{"compound": "tetragonal In1 Pt2 Sc1", "space_group": "P4/mmm", "method": "r2SCAN", "states at Fermi level with spin-orbit coupling [per eV per atom]": 0.43}